| crystal | symmetry | functional | remark | total magnetic moment [μB/formula unit] |
|---|---|---|---|---|
| monoclinic FeGe | - | DFT (r2SCAN) | - | 2.27 |
| BaGd₂O₄ | Pnma | hybrid DFT (HSE06) | - | 0.00 |
| CoHfN₂ | P3m1 | DFT (r2SCAN) | - | 0.00 |
| LuNi5 | P6/mmm | DFT (r2SCAN) | - | 1.92 |
| Cr₂P₃ | C2/m | DFT (r2SCAN) | - | 0.00 |
| alpha-NaVO₂ | - | r2SCAN+U | the magnetic order is undecided | 0.00 |
| Fe2PaO4 | C2/m | r2SCAN+U | - | 7.0 |
| LaOs | P63/mmc | r2SCAN+rVV10 | - | 0.00 |